Simulation summary

Formula; Symmetry; Method; Result
Mn2Pt5Cu; I4/mmm; r²SCAN; "Mn 3d contribution to N(EF) in states per eV per Mn atom 0.19; Pt 5d contribution to N(EF) in states per eV per Pt atom 0.49; Cu 3d contribution to N(EF) in states per eV per Cu atom 0.14"
La2AuAl3; Fmmm, #69; r²SCAN; "La 5d contribution to N(EF) in states per eV per La atom 1.13; La 4f contribution to N(EF) in states per eV per La atom 0.073; Au 5d contribution to N(EF) in states per eV per Au atom 0.11; Al 3p contribution to N(EF) in states per eV per Al atom 0.48"
Gd3MnI3; P21/m, #11; r2SCAN+rVV10; "Gd 5d contribution to N(EF) in states per eV per Gd atom 0.43; Gd 4f contribution to N(EF) in states per eV per Gd atom 0.036; Mn 3d contribution to N(EF) in states per eV per Mn atom 0.15; I 5p contribution to N(EF) in states per eV per I atom 0.038"
Ti6RhPd5; Immm, #71; r²SCAN; "Ti 3d contribution to N(EF) in states per eV per Ti atom 1.12; Rh 4d contribution to N(EF) in states per eV per Rh atom 0.28; Pd 4d contribution to N(EF) in states per eV per Pd atom 0.22"